According to a thermal average over PBEsol's bands (fitted to HSE06's, with spin-orbit coupling), ZnCd₃S₄ [#215] (carriers: holes) has a m*_h,cond (HSE06 bands) of 1.077 m₀.
At the r²SCAN level, Au₂Nb [#191] shows a d_NN(Au–Au) of 2.69 Å and a d_NN(Nb–Nb) of 2.74 Å.
At the r2SCAN+U level, TiPuLi₂F₈ [#82] shows a mean atoms-in-molecules (AIM) basin volume for Li of 3.1 Å^3, a mean atoms-in-molecules (AIM) basin volume for Pu of 17.1 Å^3, a mean atoms-in-molecules (AIM) basin volume for Ti of 8.1 Å^3 and a mean atoms-in-molecules (AIM) basin volume for F of 13.5 Å^3.
According to r²SCAN, Sr2CaPd [Pnma] has a Sr 4d contribution to N(E_F) in states per eV per Sr atom of 0.61, a Ca 3d contribution to N(E_F) in states per eV per Ca atom of 0.41 and a Pd 4d contribution to N(E_F) in states per eV per Pd atom of 0.074.